Simulation summary

Ba2BiO4 (space group P1) by r2SCAN with HSE06 band edges -> p-type Fermi-level pinning energy relative to the valence band maximum -0.48 eV, depth of the n-type pinning level below E$_{C}$ 0.04 eV
ordered Cd$_{0.8}$Zn$_{0.2}$S (space group R3m) by r2SCAN with HSE06 band edges -> p-type Fermi-level pinning energy relative to the valence band maximum -0.01 eV, depth of the n-type pinning level below E$_{C}$ -0.58 eV